Simulation summary

| crystal | symmetry | theory | result |
|---|---|---|---|
| Mo4Mn | I4/m | r2SCAN | mean net atomic charge of Mo from Bader analysis -0.05 e; mean net atomic charge of Mn from Bader analysis 0.20 e |
| Zn3BeS4 | R3m | TASK | calculated energy difference ΔEg between the smallest direct and fundamental band gaps in TASK 0.00 eV |